crystal, symmetry, system, theory, remark, energy relative to the ferromagnetically initialized configuration [meV per V atom]
VBaSSe2, "Amm2, #38", spin-unpolarized, vdW-DF-cx, doubtful: it includes the strain energy of another functional's geometry, 39.56
VPbS3, "Cmc21, #36", AFM stacking of FM (001) layers, DFT-HSE06, doubtful: it includes the strain energy of another functional's geometry, 19.52